Computed values

[r2SCAN meta-GGA] Sr3Zn3Al2 [Cmcm]: ε″ (interband, 0.5 eV) = 65, ε″ (interband, 0.75 eV) = 37, ε″ (interband, 1 eV) = 29, ε″ (interband, 1.25 eV) = 27, ε″ (interband, 1.5 eV) = 22, ε″ (interband, 2 eV) = 17
[r²SCAN with HSE06 band edges] orthorhombic perovskite PbZrO3 [Pbam, #55], Tl(Pb) center, 4h site at (0.19, 0.12, 0.5), under the most favorable growth conditions for the defect: formation energy (E_F = E_g/2) = -0.25 eV
[r2SCAN meta-GGA] K3B3O4(OH)4·2H2O [Cmc21] (remark: signs depend on the cell's orientation): linear electrooptic coefficient r33 (ionic term) = -0.89 pm/V, linear electrooptic coefficient r42 (ionic term) = 0.51 pm/V, linear electrooptic coefficient r23 (ionic term) = 0.27 pm/V, linear electrooptic coefficient r13 (ionic term) = 0.48 pm/V, linear electrooptic coefficient r51 (ionic term) = 0.06 pm/V
[HSE06 hybrid DFT] monoclinic Ag3TiF7 [Cm, #8]: theoretical minimum direct band gap = 3.667 eV
[r2SCAN meta-GGA] orthorhombic Ba2Lu2O5 [Ima2, #46]: formation energy from the elements = -3.35 eV/atom
[HSE06 hybrid DFT] tetragonal Ce3Pu2O9 [I-4m2, #119]: theoretical minimum vertical gap between the valence and conduction bands = 0.19 eV
[r2SCAN meta-GGA] tetragonal Sr2GaNbO6 [I4/m, #87]: electric field gradient (EFG) V_zz at strontium nuclei = -2.22 ×10²¹ V/m², (V_xx − V_yy)/V_zz at the Sr site = 0.00, unsigned quadrupole coupling constant (QCC) of Sr = 16.4 MHz, frequency of the uppermost Sr NQR line = 2.73 MHz, electric field gradient (EFG) V_zz at gallium nuclei = 0.34 ×10²¹ V/m², (V_xx − V_yy)/V_zz at the Ga site = 0.00
[r2SCAN meta-GGA] rhombohedral Mg3N2 [R-3c, #167]: highest infrared-active longitudinal optical mode frequency = 684 cm-1
[r2SCAN meta-GGA] wurtzite GaN [P63mc], Mg on Ga's site next to a vacancy of N: association energy for (Mg(Ga)–v(N))^{••} from Mg(Ga)′ + v(N)^{•••} (energy released on pairing) = 1.54 eV, association energy for (Mg(Ga)–v(N))^{×} from Mg(Ga)′ + v(N)^{•} (energy released on pairing) = 0.83 eV
[r²SCAN+rVV10] monoclinic KHC2O4 [P2_1/c, #14]: 2p orbital population per O atom (occupied states) = 4.7, band center ε_2p − E_VBM of occupied O states = -3.39 eV
[DFT (PBEsol)] monoclinic Rb4TeSeS4 [Cm, #8], constrained to the Cs4TeSeS4 lattice: lowest optical-branch frequency at the BZ center (negative for an imaginary mode) = 36.18 cm-1
[r2SCAN meta-GGA] rhombohedral Lu6IrO12 [R-3, #148]: C15 = 7.9 GPa
[r²SCAN+SOC] alpha-CW2 [P-3m1, #164]: electronic density of states near the Fermi level (within about 0.2 eV) = 0.458 states/eV per atom
[HSE06 hybrid DFT] InAl4PAs4 [Imm2]: lowest optical-branch frequency at the BZ center (negative for an imaginary mode) = 57.80 cm-1
[PET-OMat-S (machine-learned potential)] tetragonal Ta4CoFe3 [P4/mmm, #123]: incompressibility = 208 GPa
[QSGW] orthorhombic Mg2CdZnO4 [Pmmm, #47]: theoretical band gap E_g = 3.59 eV
[r²SCAN+rVV10] monoclinic MgSn5Br12 [C2/m, #12], 119Sn Mössbauer resonance: ⟨δ⟩ relative to CaSnO3 or SnO2 = 4.27 mm/s
[HSE06 hybrid DFT] P substituting for Si at the Sc3Si5(11-20)/Si(001) interface, 1.12×10¹⁴ atoms/cm² (remark: an idealized interface; the same calculation in r2SCAN failed its lab check): electron barrier height = 0.23 eV, hole barrier height = 0.92 eV
[HSE06 hybrid DFT] orthorhombic ordered Mg0.25Hg0.75Te [Pmn2_1, #31], (100) facet, top layer Hg2Te2, then MgHgTe2, from the bulk band edges: surface electron affinity (EA) = 4.63 eV
[r2SCAN meta-GGA] hexagonal BaYSi4N7 [P6_3mc, #186]: average frequency weighted by the Ba partial VDOS = 116 cm-1, average frequency weighted by the Y partial VDOS = 197 cm-1, average frequency weighted by the Si partial VDOS = 508 cm-1, average frequency weighted by the N partial VDOS = 600 cm-1
[r2SCAN meta-GGA] Sc3HfN4 [Cmmm], -1% uniaxial strain along [001]: d_max from N to its first coordination shell = 2.288 Å, mean lateral strain ε_lat = 0.193 %
[r²SCAN+rVV10] monoclinic Ba2ScMg2Bi4 [C2/m, #12]: Ba 5d partial density of states at the Fermi level per eV per Ba atom = 0.072, Sc 3d partial density of states at the Fermi level per eV per Sc atom = 0.29, Bi 6s partial density of states at the Fermi level per eV per Bi atom = 0.005, Bi 6p partial density of states at the Fermi level per eV per Bi atom = 0.23
[r²SCAN+rVV10] tetragonal NaCu2VSe4 [P-42m, #111]: CBM effective mass = 3.10 m_0
[r2SCAN meta-GGA] wolframite-type ScTaO4 [P2/c], (010) surface: surface energy σ = 1.05 J/m2